Calculated properties

According to r²SCAN, CaScSi2 [Amm2] has a Ca 3d PDOS at E$_F$ (states/eV/Ca atom) of 0.46, a Sc 3d PDOS at E$_F$ (states/eV/Sc atom) of 1.09 and a Si 3p PDOS at E$_F$ (states/eV/Si atom) of 0.23.

According to r²SCAN+U, rhombohedral Sr$_2$FeRhO$_6$ [No. 148] has a mean imaginary part of the interband dielectric function from 800 to 2500 nm of 2.2.

At the PET-MAD-S 1.6 (machine-learned potential) level, AgPd2Zn [P4/mmm] (started as P4/mmm) shows a θ$_D$ from the mean sound velocity of 273.8 K.

According to r²SCAN with HSE06 band edges, chlorine on the sulfur site ($\mathrm{Cl_{S}}$) in orthorhombic CaB$_4$S$_7$ [No. 31] (site 4b at 0.12 0.33 0.47, in the growth that favours it most) has a charge-state +1 formation energy (E$_F$ at the VB maximum) of -0.07 eV, a charge-state 0 formation energy (E$_F$ at the VB maximum) of 2.62 eV and a charge-state -1 formation energy (E$_F$ at the VB maximum) of 5.61 eV.

According to r²SCAN, orthorhombic Nb$_4$MoRh$_5$ [No. 47] has a reflectivity (450 nm) of 64 %, a reflectivity (550 nm) of 64 %, a reflectivity (633 nm) of 62 % and a reflectivity (650 nm) of 62 %.

According to r²SCAN+rVV10, monoclinic CaYAgSe$_3$ [No. 11] has a square root of the a-axis mean-square displacement of Ag at 298 K of 0.154 Å, an rms displacement of Ag along the b axis at 298 K of 0.122 Å, a root mean square atomic displacement (Ag, ∥ c, 298 K) of 0.121 Å, a square root of the a-axis mean-square displacement of Ca at 298 K of 0.110 Å, an rms displacement of Ca along the b axis at 298 K of 0.101 Å and a root mean square atomic displacement (Ca, ∥ c, 298 K) of 0.138 Å.

According to r²SCAN, triclinic CsCa(N$_3$)$_3$·H$_2$O [No. 2] has a first-order pressure coefficient of the electronic gap of -25.8 meV/GPa, a calculated hydrostatic deformation potential of the gap (dE_g/dlnV) of 0.42 eV, a calculated direct band gap deformation potential ∂E$_g$,dir/∂ln V of 0.32 eV and a B of 16.2 GPa.

According to r²SCAN, BaMnO3 [P63cm] has a magnetic moment per atom of 0.0 μ_B/atom.

According to r²SCAN+D4+SOC, InGa4P3As2 [R3m] (at 1.5 GPa) has a calculated direct gap E$_g$,dir of 1.207 eV.

According to HSE06+BSE, XeF4 [I4/m] (+3% shear strain between [001] and [110]) has an E$_B$ of the lowest-lying direct exciton of 3.500 eV and a lowest bright exciton energy of 3.576 eV.

At the r²SCAN with HSE06 band edges level, interstitial silver ($\mathrm{Ag_{i}}$) in delafossite AgScO$_2$ shows a N$_{unpaired}$ (q = +1) of 0.00, a N$_{unpaired}$ (q = 0) of 1 and a N$_{unpaired}$ (q = -1) of 0.00.

According to HSE06+SOC, negative charge carriers (e⁻) in monoclinic SrVO$_2$(PO$_4$) [No. 14] (remark: The electrons are so heavy that they may hop rather than move in bands, which the calculation assumes) has a 300 K Seebeck coefficient when doped to 1e+18 carriers per cubic centimeter of -720 μV/K, a 300 K Seebeck coefficient when doped to 1e+19 carriers per cubic centimeter of -522 μV/K, a 300 K Seebeck coefficient when doped to 1e+20 carriers per cubic centimeter of -324 μV/K and a 300 K Seebeck coefficient when doped to 1e+21 carriers per cubic centimeter of -132 μV/K.